Computed values

monoclinic Zn₂Hg₄TeSSe₄ (space group Cm, #8) (2/2 SL) was studied in SG4, where its formation energy equals -0.3 eV/atom.
Ba2RhPt (space group R3m) was studied in r2SCAN+rVV10, where its resistivity times mean free path along worst axis equals 121 ×10⁻¹⁶ Ω m² and its spin polarisation of current equals 44 %.